[r²SCAN with HSE06 band edges] Co₃InSnS₂ (space group #166): p-type pinning level above the valence band edge = 0.53 eV, n-type doping limit (E_CBM − E_F) = -0.23 eV
[r²SCAN with HSE06 band edges] CaMg₂N₂ (space group #164): p-type pinning level above the valence band edge = 0.21 eV, n-type doping limit (E_CBM − E_F) = 0.28 eV
[r²SCAN+rVV10 with HSE06 band edges] sulvanite Cu₃NbTe₄ (space group #215): p-type pinning level above the valence band edge = -0.18 eV, n-type doping limit (E_CBM − E_F) = 0.01 eV
[r²SCAN with HSE06 band edges] cubic La2O3 (space group Ia-3): p-type pinning level above the valence band edge = 0.78 eV, n-type doping limit (E_CBM − E_F) = 0.19 eV
[r²SCAN with HSE06 band edges] AuGeAs (space group #5): p-type pinning level above the valence band edge = -0.04 eV, n-type doping limit (E_CBM − E_F) = -0.37 eV
[r²SCAN with HSE06 band edges] Sr3Ta6Si4O26 (space group P-62m): p-type pinning level above the valence band edge = 1.94 eV
[r²SCAN+rVV10 with HSE06 band edges] Ba2MgAs2 (space group Cmc21): p-type pinning level above the valence band edge = -0.25 eV, n-type doping limit (E_CBM − E_F) = -0.34 eV
[r²SCAN+rVV10 with HSE06 band edges] KAgHfTe2Se (space group P21/m) (remark: only lower bounds): p-type pinning level above the valence band edge = -0.97 eV, n-type doping limit (E_CBM − E_F) = -0.08 eV
[r²SCAN with HSE06 band edges] CdZnS2 (space group Pna21): p-type pinning level above the valence band edge = -0.25 eV, n-type doping limit (E_CBM − E_F) = -0.36 eV
[r²SCAN with HSE06 band edges] Y₄Al₂O₉ (space group #14): p-type pinning level above the valence band edge = 1.44 eV, n-type doping limit (E_CBM − E_F) = 0.53 eV
[r²SCAN+rVV10 with HSE06 band edges] Sb₂S₃ (space group #12): p-type pinning level above the valence band edge = 0.40 eV, n-type doping limit (E_CBM − E_F) = 0.49 eV
[r²SCAN+rVV10 with HSE06 band edges] BaMg2Sb2 (space group P-3m1): p-type pinning level above the valence band edge = -0.13 eV, n-type doping limit (E_CBM − E_F) = -0.54 eV